We ran DFT-r2SCAN on hexagonal TiWIr6 (space group P-6m2) and found that its unit-cell volume is 114.8 Å³ and its number of atoms in the cell is 8.
We ran vdW-DF-cx on claudetite I (arsenic trioxide) and found that its unit-cell volume (20 atoms) is 308.2 Å³.
We ran rev-vdW-DF2 on monoclinic W2Mo2S7Se (space group Cm) and found that its unit-cell volume is 439.1 Å³ and its number of formula units Z is 2.
We ran DFT-r2SCAN on monoclinic Y2Fe2CP2 (space group C2/m) and found that its unit-cell volume (Z = 2) is 214.9 Å³.
When langasite-type SNGS is calculated with DFT-r2SCAN, the unit-cell volume (23 atoms) is 303.1 Å³.
We ran r2SCAN+rVV10 on TlMn3S6 (space group P-3m1) and found that its unit-cell volume is 190.2 Å³ and its number of atoms in the cell is 10.
We ran r2SCAN+D3(BJ)-ATM on RbLi2InBr4Cl2 (space group P-1) and found that its unit-cell volume is 303.6 Å³ and its number of atoms in the cell is 10.
We ran DFT-PBEsol on rhombohedral CoPt2NiSi2 (space group R3m) and found that its unit-cell volume (hexagonal axes) is 242.0 Å³ and its number of atoms in the cell is 18.
When orthorhombic VRuIr2O8 (space group Immm) is calculated with DFT-HSE06, the unit-cell volume is 247.2 Å³ and the number of atoms in the cell is 24.
We ran MACE-MPA-0+D3(BJ) (machine-learned potential) on monoclinic TiSn2S4Se2 (space group Cm) and found that its unit-cell volume is 392.9 Å³ and its number of formula units Z is 2.
We ran PW91 on CuO (space group P42/mmc) and found that its unit-cell volume (4 atoms) is 44.83 Å³.
When trigonal Ba2Pt (space group P-3m1) is calculated with r2SCAN+rVV10, the unit-cell volume (3 atoms) is 133.9 Å³ and the volume per atom is 44.62 Å³.
We ran DFT-PBEsol on orthorhombic Zn4SnTe5 (space group Imm2) and found that its unit-cell volume is 611.2 Å³, its number of atoms in the cell is 20 and its volume per atom is 30.56 Å³.
We ran DFT (LDA) on orthorhombic PbMgSSe (space group Pmm2) and found that its unit-cell volume is 116.0 Å³, its number of formula units Z is 1 and its volume per atom is 28.99 Å³.
When rhombohedral MgCu2Zn2O5 (space group R3m) is calculated with DFT-HSE06, the unit-cell volume (hexagonal axes) is 350.7 Å³ and the number of formula units Z is 3.
We ran DFT-PBEsol on rhombohedral NaIrS2 (space group R-3m) and found that its unit-cell volume (hexagonal axes, Z = 3) is 210.8 Å³.
When orthorhombic InB3Sb2As2 (space group Amm2) is calculated with OFR2, the unit-cell volume (16 atoms) is 310.5 Å³ and the volume per atom is 19.40 Å³.
We ran DFT-PBEsol on tetragonal NaAgSc2Te2Se2 (space group P4/mmm) and found that its unit-cell volume is 185.0 Å³ and its number of atoms in the cell is 8.
When trigonal SrGaSiH (space group P3m1) is calculated with DFT-r2SCAN, the unit-cell volume (Z = 1) is 74.92 Å³.
When trigonal SrGeMoO6 (space group P312) is calculated with rVV10, the unit-cell volume is 123.9 Å³, the number of formula units Z is 1 and the volume per atom is 13.76 Å³.
We ran DFT-PBEsol on tetragonal KCdAs (space group P4/nmm) and found that its unit-cell volume is 161.5 Å³ and its number of atoms in the cell is 6.
When trigonal ZrSn3S7Te (space group P3m1) is calculated with rev-vdW-DF2, the unit-cell volume is 287.3 Å³ and the number of atoms in the cell is 12.
We ran DFT-PBEsol on monoclinic Sc3CuPd (space group P2/m) and found that its unit-cell volume is 196.1 Å³ and its number of formula units Z is 2.
When orthorhombic ZrTaGe2 (space group Pmm2) is calculated with DFT-PBE, the unit-cell volume (4 atoms) is 73.57 Å³.